Simulation summary

At the TPSS level, CsCl-type SrTe (#221) shows a unit cell volume (2 atoms) of 68.21 Å³.

According to DFT-r2SCAN, Co3Fe (#221) has a cell volume (4 atoms) of 44.20 Å³.

According to DFT-r2SCAN, CaAu (#62) has a cell volume V of 200.8 Å³ and a number of atoms in the cell of 8.

At the DFT-r2SCAN level, Li3TaO4 (C2/m) shows a cell volume (16 atoms) of 148.7 Å³.

According to DFT-PBEsol, Fe8PtNi (#156) has a unit cell volume (Z = 1) of 119.0 Å³.

According to DFT-r2SCAN, LuAlO3 (#194) has a cell volume V of 113.5 Å³ and a number of atoms in the cell of 10.

According to DFT-r2SCAN, Sr2Ga2Ge (C2/m) has a unit-cell volume of 542.0 Å³, a number of atoms in the cell of 20 and a volume per atom of 27.10 Å³.

At the MACE-MPA-0+D3(BJ) (machine-learned potential) level, BaSrHf2O6 (#123) shows a unit cell volume of 143.0 Å³ and a number of atoms in the cell of 10.